Ga2TeSeS in Cc by r2SCAN+rVV10 => Ga 4s electron count per atom (filled states) 1.0, mean energy of the filled gallium 4s states measured from the valence band edge -7.11 eV, Ga 4p electron count per atom (filled states) 1.8, Te 5s electron count per atom (filled states) 1.7, mean energy of the filled tellurium 5s states measured from the valence band edge -10.63 eV, Te 5p electron count per atom (filled states) 4.2
LaFe6Si6 in P6/mmm, no. 191 by DFT (r2SCAN) => Si 3p electron count per atom (filled states) 2.9, EF-referenced center of mass of the occupied Si 3p partial DOS -4.11 eV
Rb2FeO4 in Pnma by r2SCAN+U => Rb 4p electron count per atom (filled states) 6.0, mean energy of the filled rubidium 4p states measured from the valence band edge -8.93 eV, Fe 3d electron count per atom (filled states) 5.7, mean energy of the filled iron 3d states measured from the valence band edge -4.79 eV, O 2p electron count per atom (filled states) 4.8, mean energy of the filled oxygen 2p states measured from the valence band edge -2.17 eV
AuAlCr4S8 in F-43m, no. 216 by DFT (r2SCAN) => Au 5d electron count per atom (filled states) 9.5, mean energy of the filled gold 5d states measured from the valence band edge -3.30 eV, Al 3p electron count per atom (filled states) 1.6, Cr 3d electron count per atom (filled states) 4.7, mean energy of the filled chromium 3d states measured from the valence band edge -2.21 eV, S 3p electron count per atom (filled states) 4.7
Er5Si4 in Pnma by DFT (r2SCAN) => Er 5d electron count per atom (filled states) 2.1, EF-referenced center of mass of the occupied Er 5d partial DOS -2.34 eV, Si 3p electron count per atom (filled states) 3.1, EF-referenced center of mass of the occupied Si 3p partial DOS -2.63 eV
LaPd3Bi3 in P63/m by r2SCAN+rVV10 => Bi 6s electron count per atom (filled states) 1.8, EF-referenced center of mass of the occupied Bi 6s partial DOS -10.79 eV, Bi 6p electron count per atom (filled states) 3.2, EF-referenced center of mass of the occupied Bi 6p partial DOS -2.93 eV
Th5Sn4 in P63/mcm by DFT (r2SCAN) => Th 6d electron count per atom (filled states) 2.9, EF-referenced center of mass of the occupied Th 6d partial DOS -1.67 eV, Th 5f electron count per atom (filled states) 0.4, EF-referenced center of mass of the occupied Th 5f partial DOS -1.09 eV, Sn 5s electron count per atom (filled states) 1.3, EF-referenced center of mass of the occupied Sn 5s partial DOS -7.12 eV
Li6PbI8 in Fm-3m, no. 225 by r2SCAN+rVV10 => Pb 6s electron count per atom (filled states) 2.0, mean energy of the filled lead 6s states measured from the valence band edge -6.71 eV, Pb 6p electron count per atom (filled states) 1.7, I 5p electron count per atom (filled states) 5.6, mean energy of the filled iodine 5p states measured from the valence band edge -1.86 eV
Rh2O2F3 in C2/c, no. 15 by DFT (r2SCAN) => Rh 4d electron count per atom (filled states) 7.0, EF-referenced center of mass of the occupied Rh 4d partial DOS -3.25 eV, O 2p electron count per atom (filled states) 4.7, EF-referenced center of mass of the occupied O 2p partial DOS -5.04 eV, F 2p electron count per atom (filled states) 5.5, EF-referenced center of mass of the occupied F 2p partial DOS -5.05 eV
Rb6InAs3 in P2_1/m, no. 11 by r2SCAN+rVV10 => Rb 4p electron count per atom (filled states) 6.0, mean energy of the filled rubidium 4p states measured from the valence band edge -12.25 eV, In 5s electron count per atom (filled states) 1.1, mean energy of the filled indium 5s states measured from the valence band edge -5.46 eV, In 5p electron count per atom (filled states) 2.0, As 4s electron count per atom (filled states) 1.7
ZrRh6Ge3P in P-6m2, no. 187 by DFT (r2SCAN) => Ge 4p electron count per atom (filled states) 2.7, EF-referenced center of mass of the occupied Ge 4p partial DOS -4.34 eV, P 3p electron count per atom (filled states) 3.4, EF-referenced center of mass of the occupied P 3p partial DOS -5.92 eV
Sc4Pt2ZnGa in R-3m, no. 166 by DFT (r2SCAN) => Ga 4s electron count per atom (filled states) 1.3, EF-referenced center of mass of the occupied Ga 4s partial DOS -6.71 eV, Ga 4p electron count per atom (filled states) 2.7, EF-referenced center of mass of the occupied Ga 4p partial DOS -2.61 eV
C12H12O3SeW in P-1 by r2SCAN+rVV10 => W 5d electron count per atom (filled states) 4.7, mean energy of the filled tungsten 5d states measured from the valence band edge -3.15 eV, H 1s electron count per atom (filled states) 0.7, mean energy of the filled hydrogen 1s states measured from the valence band edge -6.29 eV, C 2p electron count per atom (filled states) 2.7, mean energy of the filled carbon 2p states measured from the valence band edge -5.54 eV
K2NaInI6 in R3, no. 146 by r2SCAN+rVV10 => K 3p electron count per atom (filled states) 6.0, mean energy of the filled potassium 3p states measured from the valence band edge -12.66 eV, In 5s electron count per atom (filled states) 1.0, mean energy of the filled indium 5s states measured from the valence band edge -5.32 eV, In 5p electron count per atom (filled states) 1.7, I 5p electron count per atom (filled states) 5.5
Ti3NbIn2 in P-3m1, no. 164 by DFT (r2SCAN) => In 5p electron count per atom (filled states) 2.6, EF-referenced center of mass of the occupied In 5p partial DOS -2.34 eV
MgMnAs2O7 in P2_1/c, no. 14 by r2SCAN+U => O 2p electron count per atom (filled states) 5.1, mean energy of the filled oxygen 2p states measured from the valence band edge -3.76 eV